## TaPd3 deposited on germanium (111)
r2SCAN results
interface energy: 0.38 J/m²